Calculated properties

At the r²SCAN level, Zr4NbAl3 (P4/mmm) shows a closest Zr–Al contact distance of 2.94 Å and a closest Zr–Nb contact distance of 2.94 Å. According to r²SCAN+U, Bi2MgMnO6 (R3, no. 146) has a vibrational free energy at 50 K of 61 meV atom⁻¹, a vibrational free energy at 100 K of 59 meV atom⁻¹, a vibrational free energy at 200 K of 48 meV atom⁻¹, a vibrational free energy at 298 K of 29 meV atom⁻¹, a vibrational free energy at 600 K of -64 meV atom⁻¹ and a vibrational free energy at 1000 K of -244 meV atom⁻¹. At the r²SCAN+U level, Sr16CuCo7Te8O48 (P-1, no. 2) shows a ρ of 6.03 g/cm3 and a decomposition energy (negative if stable) of 2 meV atom⁻¹. At the r²SCAN+rVV10 level, Cs2Cr2USe6 (C2/m, no. 12) shows an average volume per atom of 30 Å³ per atom. At the r²SCAN with HSE06 band edges level, PtBi on ZnTe(001) (remark: this method failed its lab check) shows an Ec − EF at the interface of 1.35 eV and an EF − Ev at the interface of 0.61 eV. According to r²SCAN, the (001) surface of RbHg2 (Imma) (ending in 2 Hg over Rb) has a γ_surf of 0.3 J/m². According to r²SCAN, BaRhSi (P213, no. 198) has an average volume per atom of 24 Å³ per atom. At the r²SCAN+rVV10 level, C15H15Br2NO4 (P-1) shows a 2p-projected electron count per C site in the occupied bands of 2.7, an occupied C 2p band center relative to the valence band maximum of -5.07 eV, a 1s-projected electron count per H site in the occupied bands of 0.7, an occupied H 1s band center relative to the valence band maximum of -5.04 eV, a 2p-projected electron count per O site in the occupied bands of 4.4 and an occupied O 2p band center relative to the valence band maximum of -4.03 eV.